Calculated properties

Formula; Space group; Theory; Remark; Result
Mg₁₇Ho₂Co₄; #121; DFT-PBE; -; conventional cell volume (46 atoms) 957.3 Å³
Cu₆Se₃SCl₄; #146; DFT (r2SCAN); -; "conventional cell volume (hexagonal axes) 909.5 Å³; number of atoms in the cell 42"
Ba₂Fe₂Al₂H₁₃; #149; DFT (r2SCAN); -; "unit cell volume 190.2 Å³; number of atoms in the cell 19"
Ag3SbO4; P-43n; HISS; -; unit cell volume (Z = 2) 249.8 Å³
SrTiO₃ (strontium titanate); #167; rigid-ion Morse (force field); doubtful; conventional cell volume (hexagonal axes, 30 atoms) 362.1 Å³
RbLiTa₂O₆; #225; DFT-PBEsol; -; "cell volume V 505.2 Å³; number of formula units Z 4"
Ta11TiSn2Pb2; C2; SevenNet-0 (machine-learned potential); -; "unit-cell volume 611.6 Å³; number of atoms in the cell 32"
ScAlO₃ (scandium aluminate); #167; DFT-PBEsol; -; "conventional cell volume (hexagonal axes, 30 atoms) 283.5 Å³; volume per atom 9.450 Å³"
ZnPt₃O₆; #65; r2SCAN+U; -; "cell volume V 224.2 Å³; number of formula units Z 2"
InGaSe2; P-6m2; PBE+D3(BJ); -; unit cell volume (8 atoms) 215.1 Å³
CoPSe; Pbca; DFT (r2SCAN); -; "volume of the conventional unit cell 353.2 Å³; number of atoms in the cell 24"
PtNi₃Al₄; #123; DFT-PBE; -; unit cell volume (8 atoms) 102.2 Å³